First-principles data

Compound; Space group; Case; lab value; Method; Remark; Result
Cs2YPuO6; Fm-3m; -; -; hybrid DFT (HSE06); -; theoretical least direct gap 2.92 eV
monoclinic Cu2O4Se; -; -; -; DFT (r2SCAN); -; "rms displacement at 298 K (O, a) 0.102 Å; rms displacement at 298 K (O, b) 0.096 Å; rms displacement at 298 K (O, c) 0.109 Å"
YBiFe2O6; R3; -; -; r2SCAN+U; -; "mean on site force constant (Y) 192 N/m; mean on site force constant (Bi) 179 N/m; mean on site force constant (Fe) 241 N/m; mean on site force constant (O) 161 N/m"
Hg2Cd2ZnSe5; I-4m2; -; -; r2SCAN with spin–orbit coupling; The undoped crystal's own electrons and holes change the coefficient by 10 μV/K or more up to 10¹⁹ per cm³ at 600 K and up to 10²⁰ at 900 K, and the second set's often at heavier doping and lower temperature too. Those values, of which some even have their sign reversed, hang on the gap, and on giving electrons and holes the same relaxation time. r2SCAN usually makes a gap too narrow. HSE06 gives these bands a gap of 0.68 eV; "undoped conductivity over relaxation time (300 K) 0.010 ×10¹⁸ per Ω m s; undoped conductivity over relaxation time (600 K) 0.28 ×10¹⁸ per Ω m s; undoped conductivity over relaxation time (900 K) 0.98 ×10¹⁸ per Ω m s"
tetragonal Zn3Pt4Ta; P4/mmm, No. 123; -; -; DFT (r2SCAN); -; "field gradient Vzz (Ta) 2.12 ×10²¹ V/m²; field gradient's asymmetry (Ta) 0.00; quadrupole coupling size (Ta) 163 MHz; highest NQR line (Ta) 34.8 MHz"
eta-AuSn4; Ccce; (100) surface, 6.6 Å film; -; DFT (PBEsol); -; theoretical band gap 0.0 eV
orthorhombic Au8Ag4Sb; Pmm2, No. 25; -; -; DFT (r2SCAN); -; states at Fermi level with spin-orbit coupling 0.29 per eV per atom
triclinic ZrNa2Ge2O7; P-1, No. 2; -; -; DFT (r2SCAN); -; volume 13 Å³ per atom
orthorhombic Y2TeSe2; Immm, No. 71; point defect N_Se, in the growth limit that most favours this defect; -; r2SCAN+rVV10 with HSE06 band edges; further charges may be stable; "formation energy with Fermi level at valence band top (charge +1) 2.73 eV; formation energy with Fermi level at valence band top (charge 0) 1.84 eV; formation energy with Fermi level at valence band top (charge -1) 2.19 eV"
triclinic V2Mg2O7; -; point defect Mg_V, Wyckoff 2i, at 0.36 0.29 0.86 in direct coordinates; -; hybrid DFT (HSE06); -; "transition level above valence band (-2/-3) 3.33 eV; transition level below conduction band (-2/-3) 1.14 eV"
rhombohedral PdB4; R-3m, No. 166; -; -; optB88-vdW; -; density of states within about 0.2 eV of the Fermi level 0.122 states/eV per atom
monoclinic BeSrF4 (010); P21/c, No. 14; top layer SrF, then F; -; DFT (r2SCAN); -; surface energy 0.7 J/m²
amorphous Al65Y35 oxide; -; -; -; r2SCAN+rVV10; a learned potential made the glass; "density 3.940 g/cm³; Young's modulus 122.893 GPa; mean coordination of the cations 5.117; mean bond length 2.019 Å; formation energy -3.456 eV/atom"
Ru2MnSn; Fm-3m; (110) surface, ending in Ru2MnSn over Ru2MnSn; -; DFT (r2SCAN); -; work function 4.5 eV
monoclinic Ca5P8; C2/m, No. 12; point defect C_P, Wyckoff 4i, at 0.45 0 0.34 in direct coordinates; -; r2SCAN with HSE06 band edges; further charges may be stable; emission width at 300 K (electron capture at charge 0) 0.43 eV
rocksalt BaO; Fm-3m, No. 225; -; zone-centre LO phonon 425 cm⁻¹ (cubic); DFT (r2SCAN); -; highest polar longitudinal frequency 404 cm-1
orthorhombic PdKRbAs; Ama2, No. 40; -; -; r2SCAN+rVV10; -; volume 29 Å³ per atom
scheelite WSrO4; I41/a, No. 88; -; a = 5.4, c = 11.9 Å (tetragonal), density 6.354 g/cm³ (scheelite); DFT (PBEsol); -; "lattice constant a 5.405 Å; lattice constant c 11.84 Å; density 6.444 g/cm³; mean distance to the nearest neighbour 1.917 Å; shortest distance from W to another atom 1.789 Å"
orthorhombic FeVNb; Amm2, No. 38; -; -; DFT (r2SCAN); -; "plasma frequency 1.49 eV; rms Fermi velocity 1.44 ×10⁵ m/s; resistivity times mean free path 35.0 ×10⁻¹⁶ Ω m²; lowest plasma frequency 1.45 eV; highest plasma frequency 1.52 eV; resistivity times mean free path along best axis 32.4 ×10⁻¹⁶ Ω m²"
monoclinic Ga2In2AsP2Sb; P2, No. 3; P = 1.5 GPa; -; SevenNet-l3i5 (machine-learned potential); -; lowest optical phonon at the zone centre (negative if imaginary) 62.29 cm⁻¹
monoclinic Be2ZnTe3; Cc, No. 9; -; -; r2SCAN+rVV10; -; "density 5.34 g/cm³; energy above competing phases 9 meV/atom; cohesive energy 3.30 eV/atom"
orthorhombic AuCa3Sb2; Pnma, No. 62; -; -; r2SCAN+rVV10; -; volume 28 Å³ per atom
monoclinic Al3Ba3N5; C2/c, No. 15; temperature: 300; -; Boltzmann equation in PBEsol; -; "mean width of the phonons, as a share of their frequency, at 300 K by the Boltzmann equation in PBEsol 1.92 %; share of the lattice thermal conductivity that is tunnelling between modes at 300 K by the Boltzmann equation in PBEsol 25.29 %"
Sc2MgO; R-3m; (10-14) surface, ending in Sc over MgO; -; DFT (r2SCAN); -; surface energy 1.0 J/m²
rhombohedral Mn6SbO12; R-3, No. 148; -; -; r2SCAN+U; may be too low, without LO-TO splitting; highest phonon frequency 751 cm-1
B2 AlCo; Pm-3m, No. 221; -; -; DFT (r2SCAN); -; "reflectance (450 nm) 40 %; reflectance (550 nm) 50 %; reflectance (633 nm) 51 %; reflectance (650 nm) 51 %"
rhombohedral Mg2SbN; R-3m, No. 166; -; -; PET-OMat-S (machine-learned potential); -; lowest optical phonon at the zone centre (negative if imaginary) 79.63 cm⁻¹
monoclinic Zn3AsAt3; Pm, No. 6; -; -; r2SCAN+rVV10; -; "field gradient Vzz (As) 1.70 ×10²¹ V/m²; field gradient's asymmetry (As) 0.39; quadrupole coupling size (As) 12.8 MHz; highest NQR line (As) 6.55 MHz"
Sr6ZrO8; Fm-3m; F on O's site, site 24e at 0.21 0 0; -; r2SCAN with HSE06 band edges; further charges may be stable; "zero phonon line (hole capture at charge 0) 4.91 eV; relaxation energy (hole capture at charge 0) 1.00 eV; mean phonon energy (hole capture at charge 0) 58 meV; lower bound on the Huang Rhys factor (hole capture at charge 0) 17.2; classical barrier to nonradiative capture (hole capture at charge 0) 3.80 eV; emission peak if radiative (hole capture at charge 0) 3.91 eV"
Hf4CrC2Te; P-6m2; -; -; rMS-RPBEl; doubtful; volume 17 Å³ per atom
tetragonal Pt3NdB; P4mm, No. 99; -; -; DFT (r2SCAN); -; "shear modulus 66.1 GPa; Young's modulus 177 GPa; Poisson ratio 0.34; density 15 g/cm³; hydrostatic bulk modulus 186 GPa; universal anisotropy index 0.44"
Cs2Cu3PuCl12; C2/m; -; -; r2SCAN+U+rVV10; -; "sizes of spin moments (with spin-orbit coupling, Cu) 0.53 μB; sizes of spin moments (with spin-orbit coupling, Pu) 3.68 μB; net spin moment (with spin-orbit coupling) 4.86 μB per formula unit"